r2SCAN meta-GGA predicts that CeRuB2 (cerium ruthenium boride) [Pnma] has a unit cell volume of 204.8 Å³ and a number of formula units Z of 4.